La4GeAs2S (P2/m, no. 10) was studied in r2SCAN+rVV10, where its modulus of rigidity equals 41.7 GPa, its Young's modulus equals 104 GPa, its Poisson's ratio σ equals 0.25, its theoretical density equals 5.85 g/cm3, its modulus of hydrostatic compression equals 69.9 GPa and its universal anisotropic index equals 0.93. Within r²SCAN, the gallium fluoride GaF3 (Cmcm, no. 63) is found to have an average Bader charge of Ga of 2.25 e and an average Bader charge of F of -0.75 e. intermetallic Ti2GaAl6 (C2/m, no. 12) was studied in r²SCAN, where its Im ε_inter at ħω = 3 eV equals 21 and its Im ε_inter at ħω = 5 eV equals 13. Within r²SCAN, MnCuAsS4 (Imma, no. 74) is found to have a Cu 3d projected DOS at the Fermi level (states/eV per Cu atom) of 0.21, a Mn 3d projected DOS at the Fermi level (states/eV per Mn atom) of 0.43, an As 4s projected DOS at the Fermi level (states/eV per As atom) of 0.19, an As 4p projected DOS at the Fermi level (states/eV per As atom) of 0.037 and a S 3p projected DOS at the Fermi level (states/eV per S atom) of 0.35. Within optB88-vdW, NbZrSTe3 (P3m1) (on the lattice of NbPtSTe3) is found to have a DOS within ~0.2 eV of EF of 0.767 states/eV per atom. Ga5NP4 (Imm2, no. 44) was studied in PET-MAD-S 1.6 (machine-learned potential), where its modulus of rigidity (Hill average) equals 58.13 GPa, its modulus of elasticity (Hill average) equals 143.9 GPa, its VRH Poisson's ratio equals 0.237, its Vickers hardness (empirical model) equals 8.778 GPa, its polycrystalline longitudinal elastic wave velocity vl equals 6.162 km/s and its polycrystalline transverse sound velocity equals 3.616 km/s. the iron vanadium fluoride FeVF6 (R-3, no. 148) (at 600 K) was studied in r2SCAN+U, where its frequency at which the normalised accumulated lattice thermal conductivity reaches 50% equals 82 cm^-1 and its frequency at which the normalised accumulated lattice thermal conductivity reaches 90% equals 308 cm^-1. Within r²SCAN, intermetallic AgIn (P21/m, no. 11) is found to have a Vzz at the Ag nucleus of 5.54 ×10²¹ V/m², a ηQ(Ag) of 0.03, a Vzz at the In nucleus of 3.77 ×10²¹ V/m², a ηQ(In) of 0.72, an abs(CQ) for In of 70.3 MHz and a highest NQR transition frequency for In of 11.2 MHz. intermetallic Ni8RhIr2 (C2/m, no. 12) was studied in r²SCAN, where its average Bader volume per Ni atom equals 10.3 Å^3, its average Bader volume per Rh atom equals 14.6 Å^3 and its average Bader volume per Ir atom equals 15.6 Å^3. the nickel gold carbide Ni3AuC (Pm-3m, no. 221) was studied in r²SCAN, where its reflectivity at 450 nm equals 38 %, its reflectivity at 550 nm equals 58 %, its reflectivity at 633 nm equals 58 % and its reflectivity at 650 nm equals 57 %. Within r²SCAN, a neutral Sn vacancy defect (site 1 of 2) in intermetallic Ir5In2Sn5 (I4mm, no. 107) (36-atom cell, from the pure elements) is found to have a formation energy E_f of 3.04 eV. beta-FeSi2 was studied in HSE06, where its theoretical minimum direct band gap equals 1.69 eV. In the lab, it shows a smallest direct gap of 0.87 eV (β, single crystal, 300 K, p-type, from fit to temperature dependence, optical absorption). A neutral vacancy (site 2 of 2) in dhcp Al (36-atom cell) was studied in r²SCAN, where its average nearest-neighbor outward relaxation at the defect site equals -0.026 angstrom and its max. displacement of host atoms equals 0.041 angstrom. Within r²SCAN, ScCu12 (I4/mmm) is found to have an average volume per atom of 12.5 Å3/atom. Cu vacancy in Cu2Ga2TeS3 (C2) (in the growth that favours it most) was studied in r2SCAN with HSE06 band edges, where its defect formation energy ΔHD,q (q = 0, EF = EV) equals 0.76 eV and its defect formation energy ΔHD,q (q = -1, EF = EV) equals 0.81 eV. Within r²SCAN, P substituting for N in Ca3GaN (Pm-3m) (1 in 7) (remark: doubtful: the average over energy may be far from the value at the Fermi level itself, and can even change the other way) is found to have a DOS within ~0.4 eV of EF of 0.639 states/eV per atom.